Crystal, Space group, Functional, Result
spinel Y₂CdS₄, "Fd3̄m, No. 227", LDA, volume of the unit cell 1338 Å³; number of atoms in the cell 56; volume per atom 23.89 Å³
alpha-quartz GeO2, P3121, r2SCAN+rVV10, unit cell volume (9 atoms) 118.6 Å³
tetragonal HfRh₄Zn₂Si, "P4/mmm, No. 123", HSEsol+SOC, volume of the unit cell (8 atoms) 108.4 Å³
In3B2P3As2, Imm2, PBEsol+D3(BJ), volume of the unit cell (20 atoms) 398.6 Å³; volume per atom 19.93 Å³
tetragonal AgFeRh₄Ga₂, "P4/mmm, No. 123", GGA-PBEsol, cell volume (8 atoms) 109.9 Å³; volume per atom 13.74 Å³
Cu5CoSbO6, Cc, PBE+U, conventional cell volume (Z = 4) 601.6 Å³; volume per atom 11.57 Å³
orthorhombic BeSiN2, Pna21, r²SCAN, cell volume (16 atoms) 133.6 Å³; volume per atom 8.350 Å³
hexagonal RhSb, "P6₃/mmc, No. 194", HISS, unit cell volume 74.43 Å³; number of atoms in the cell 4
tetragonal YNi₂Zn₄, "P4₂/mnm, No. 136", r²SCAN, unit cell volume 209.3 Å³; number of atoms in the cell 14
scheelite strontium tungstate, "I4₁/a, No. 88", GGA-PBEsol, conventional cell volume (24 atoms) 347.8 Å³
MgZn2-type HfAl₂, -, r²SCAN, volume of the conventional unit cell 204.3 Å³; number of atoms in the cell 12
orthorhombic PdPtCdPb, "Cmcm, No. 63", r²SCAN, conventional cell volume (16 atoms) 309.8 Å³
α-nickel(II) sulfide, -, GGA-PBEsol, unit-cell volume (4 atoms) 51.03 Å³; volume per atom 12.76 Å³
Cs3BaTc2O8, P-3m1, r²SCAN, cell volume 308.1 Å³; number of formula units Z 1; volume per atom 22.01 Å³
tetragonal Sr₂RuH₄, "P4/mmm, No. 123", r²SCAN, unit-cell volume 104.6 Å³; number of formula units Z 1; volume per atom 14.94 Å³
monoclinic Ge₃C₅, "Cm, No. 8", optB88-vdW, unit cell volume 210.4 Å³; number of formula units Z 2
orthorhombic NiPdAg₄, "Pmmm, No. 47", HSE06, cell volume V 95.61 Å³; number of formula units Z 1
tetragonal Sc₃Mg₄Al, "P4mm, No. 99", r²SCAN, cell volume 175.4 Å³; number of atoms in the cell 8
hexagonal LiHg₃, "P6₃/mmc, No. 194", SevenNet-l3i5 (machine-learned potential), unit cell volume (8 atoms) 184.6 Å³; volume per atom 23.08 Å³
rhombohedral In₂GaAlO₆, "R3, No. 146", GGA-PBEsol, volume of the conventional unit cell (hexagonal axes) 318.7 Å³; number of formula units Z 3
rhombohedral LiOsF₆, "R3̄, No. 148", r²SCAN, "unit cell volume (hexagonal axes, 24 atoms) 300.2 Å³"
orthorhombic V₃MoSi₂, "Cmmm, No. 65", r²SCAN, cell volume V (12 atoms) 159.9 Å³
trigonal Sc₄InBN₆, "P3m1, No. 156", r2SCAN+rVV10, cell volume 159.6 Å³; number of atoms in the cell 12; volume per atom 13.30 Å³
CdAl2S4, Pnma, HSE06+D3, conventional cell volume (Z = 4) 601.7 Å³
cubic NaYbF₃, "Pm3̄m, No. 221", SevenNet-l3i5 (machine-learned potential), cell volume V 83.59 Å³; number of formula units Z 1
YVO4, I41/amd, PET-MAD-S 1.6+D3(BJ) (machine-learned potential), volume of the unit cell (24 atoms) 317.5 Å³
orthorhombic Pd₅IrGeSi₂, "Amm2, No. 38", PET-OMat-S (machine-learned potential), unit-cell volume (18 atoms) 267.4 Å³; volume per atom 14.86 Å³
monoclinic MnPdNi₁₀, "C2/m, No. 12", r2SCAN+rVV10, volume of the conventional unit cell 265.4 Å³; number of atoms in the cell 24
rhombohedral Bi₄SSeTe₄, "R3m, No. 160", GFN1-xTB (tight binding), unit-cell volume (hexagonal axes) 837.2 Å³; number of formula units Z 3; volume per atom 27.91 Å³
tetragonal tin disulfide (SnS₂), "P4₂/nmc, No. 137", r2SCAN+D3(BJ), unit-cell volume (6 atoms) 155.3 Å³
orthorhombic SrLaFeO₄, "Cmcm, No. 63", PBE+U, volume of the unit cell (Z = 4) 389.2 Å³
monoclinic Ca₂CuF₈, "C2/m, No. 12", SevenNet-0 (machine-learned potential), unit cell volume (22 atoms) 296.6 Å³